Computed values

- Sc3Pt2 (P-3m1): r²SCAN volume 20.3 Å^3/atom
- TlLiPo (P4/nmm): r2SCAN shifted to the HSE06 gap + spin-orbit coupling long-wavelength index of refraction 3.82, high-frequency relative permittivity 14.6, refractive index at a wavelength of 589 nm 4.09, birefringence in the long-wavelength limit 0.001, birefringence at 589 nm 0.353, direct absorption onset at α = 1 μm⁻¹ 1.14 eV
- Lu3Y5O12 (P1): HSE06 calculated E_gap 5.56 eV
- NaK2RbBr4 (P2/m), under biaxial strain of +3% in the (001) plane: optPBE-vdW volume 36.6 Å^3/atom
- Ag3LiCl6 (Cmmm): r²SCAN volume 24.1 Å^3/atom
- Mg7SiN6 (Ibam): r²SCAN mean on-site interatomic force constant (IFC) for Mg 166 N/m, mean on-site interatomic force constant (IFC) for Si 548 N/m, mean on-site interatomic force constant (IFC) for N 247 N/m
- Ni2NbCd (P4/mmm), constrained to the CdNbPt2 lattice: HSE06 (remark: without LO-TO splitting) maximum zone-center phonon frequency (no LO-TO splitting) 199 cm^-1
- Ge6STe5 (P1), neutral Li interstitial, supercell size: 24 atoms, reference: pure elements: WC (remark: doubtful: it includes the strain energy of another functional's geometry) formation energy -0.37 eV
- Nb2AlLuO8 (P1): HSE06 a-axis lattice constant 3.856 angstrom, b-axis lattice constant 6.645 angstrom, c 6.786 angstrom
- Ra2GdCu2CoO7 (Pmmm): r2SCAN+U shifted to the HSE06 gap real part of the refractive index for E ∥ a at 589 nm 3.15, refractive index at 589 nm for light polarized along b 3.52, index of refraction along c at a wavelength of 589 nm 2.55
- AuCdCuZn (F-43m): MS2 density of states within about 0.2 eV of the Fermi energy 0.245 states/eV per atom, mean carrier speed at the Fermi energy 13.81 10⁵ m/s
- Sr3AsP (C2/c): r2SCAN+rVV10 As 4s orbital occupancy per atom 1.8, arsenic 4s band centre (filled states only, valence band top at zero) -8.92 eV, As 4p orbital occupancy per atom 4.9, arsenic 4p band centre (filled states only, valence band top at zero) -0.82 eV, P 3p orbital occupancy per atom 4.9, phosphorus 3p band centre (filled states only, valence band top at zero) -0.86 eV
- Rh2TiY (P4/mmm): r²SCAN yttrium 4d density of states at the Fermi energy per eV per yttrium atom 0.65, titanium 3d density of states at the Fermi energy per eV per titanium atom 1.02, rhodium 4d density of states at the Fermi energy per eV per rhodium atom 0.37
- BaSe2S (Cc): GGA-PBEsol formation enthalpy -0.99 eV per atom
- CuCdGaS3 (Cm), Mg on Ga's site, in the growth that favours it most: r2SCAN with HSE06 band edges defect formation energy at the valence band maximum (q = 0) 0.32 eV, defect formation energy at the valence band maximum (q = -1) 0.84 eV
- (100)-oriented NbMnF6 surface (Fm-3m), F termination above MnNbF4: r2SCAN+U directionally averaged tensile surface stress 0.7 N/m
- MoErO4F (P2_1/c), temperature: 600 K: r²SCAN lattice contribution to the thermal conductivity 1.6 W/(m K), monoisotopic lattice thermal conductivity 1.6 W/(m K), lattice thermal conductivity at a grain size of 100 nm 1.4 W/(m K), lattice thermal diffusivity 0.56 mm²/s, CV/V 2.79 MJ/(m³ K), heat-capacity-weighted anharmonic phonon linewidth as a percentage of frequency 6.2
- Ga5FeHf (P4/mmm): r²SCAN magnetic transition temperature from mean-field theory (MFT) 658 K, Curie–Weiss θ -497 K, total magnon bandwidth W_mag 264 meV
- La5B2O2N4 (C2/m): r²SCAN formation enthalpy -2.02 eV per atom
- InCeSrCl6 (P-31c): HSE06 calculated minimum direct energy gap 4.50 eV
- (101)-oriented Ga8FeTb2 surface (P4/mmm), Ga termination above Ga and Tb and, on the other side, Ga termination above Tb: r²SCAN surface energy averaged over both terminations 1.28 J m⁻², isotropic part of the mean tensile surface stress 1.5 N/m
- NaCuO2 (C2/m): r²SCAN elastic shear modulus 37 GPa, Young's modulus E 96 GPa
- SnScBa2Se5 (Cmc2_1): r2SCAN+rVV10 electric field gradient Vzz at Sc 1.67 ×10²¹ V/m², Sc-site field-gradient asymmetry parameter 0.65, absolute value of eQV_zz/h at the scandium nucleus 8.90 MHz, highest Sc NQR frequency 1.82 MHz, electric field gradient Vzz at Sn -10.3 ×10²¹ V/m², Sn-site field-gradient asymmetry parameter 0.88
- AlAuSe2 (Ibam), Ni substituting for Al, at the chemical potential limit most favorable to the defect: r2SCAN+rVV10 with HSE06 band edges defect formation energy at the valence band maximum (q = +1) 1.88 eV, defect formation energy at the valence band maximum (q = 0) 1.15 eV, defect formation energy at the valence band maximum (q = -1) 1.16 eV, defect formation energy at the valence band maximum (q = -2) 2.98 eV, defect formation energy at the valence band maximum (q = -3) 5.58 eV